compound & symmetry & functional & result \\
\hline
Sm$_{3}$Ni$_{8}$B$_{6}$ & Fmmm & DFT-PBE & cell volume V (Z = 4) 795.6 Å³ \\
Ca$_{3}$AsCl$_{3}$ & Pm$\bar{3}$m & DFT (LDA) & cell volume V 175.6 Å³; number of atoms in the cell 7; volume per atom 25.08 Å³ \\
lanthanum tetraboride (LaB$_{4}$) & P4/mbm & r²SCAN+D3 & cell volume V 222.0 Å³; number of formula units Z 4 \\
PbAc$_{2}$I$_{2}$ & P$\bar{3}$m1 & vdW-DF-cx & cell volume V 217.0 Å³; number of atoms in the cell 5 \\
RuPtSb6 & C2/m & r²SCAN+rVV10 & cell volume V (Z = 4) 810.9 Å³ \\
ordered In$_{0.5}$Al$_{0.5}$P & Cm & GFN1-xTB (tight binding) & cell volume V 569.6 Å³; number of atoms in the cell 24; volume per atom 23.73 Å³ \\
Sc$_{3}$SiN & Pm$\bar{3}$m & DFT-r2SCAN & cell volume V 81.15 Å³; number of formula units Z 1; volume per atom 16.23 Å³ \\
HoTiO$_{3}$Cl & C2/m & r²SCAN+rVV10 & cell volume V (24 atoms) 347.0 Å³; volume per atom 14.46 Å³ \\
Ga4Br7 & R-3m & PET-OMAD-S (machine-learned potential) & cell volume V (hexagonal axes) 2008 Å³; number of atoms in the cell 66 \\
Ti$_{2}$PdAl$_{3}$ & R$\bar{3}$m & DFT-PBEsol & cell volume V (hexagonal axes, 18 atoms) 278.7 Å³; volume per atom 15.48 Å³ \\
KTP-type rubidium titanyl phosphate & - & AM05 & cell volume V (Z = 8) 901.1 Å³ \\
MnFeRh2 & Fm-3m & PET-OMat-S (machine-learned potential) & cell volume V (Z = 4) 223.0 Å³ \\
Ni$_{2}$CuAg & F$\bar{4}$3m & DFT-PBEsol & cell volume V 195.3 Å³; number of formula units Z 4; volume per atom 12.21 Å³ \\
LaY$_{2}$O$_{4}$ & R$\bar{3}$m & r²SCAN+rVV10 & cell volume V (hexagonal axes) 305.1 Å³; number of formula units Z 3; volume per atom 14.53 Å³ \\
zinc-blende ZnS & - & r²SCAN+D4 & cell volume V 154.8 Å³; number of formula units Z 4 \\
NiAuSn$_{8}$ & C222 & PET-OMat-S (machine-learned potential) & cell volume V (Z = 2) 499.7 Å³; volume per atom 24.98 Å³ \\